compound & space group & system & method & result \\
\hline
2H-tungsten diselenide & No. 194 & complex formed by an O-for-Se substitution and a N-for-Se substitution & DFT-HSE06 & (-1/0) charge transition level above the VBM 0.20 eV; (-1/0) charge transition level below the CBM 1.24 eV \\
CaLu$_2$O$_4$ & No. 63 & holes & r²SCAN + SOC & (PF/τ)_max (300 K) 9.3 ×10¹⁰ W/(m K² s); (PF/τ)_max (600 K) 21 ×10¹⁰ W/(m K² s); (PF/τ)_max (900 K) 29 ×10¹⁰ W/(m K² s) \\
Ce4Mn4O11 & Pm & - & r²SCAN+U & volume 13 A^3/atom \\
NaRhS2 & P-3m1 & (11-20) surface, 9.0 Å film & DFT-r2SCAN & surface electron affinity 4.4 eV \\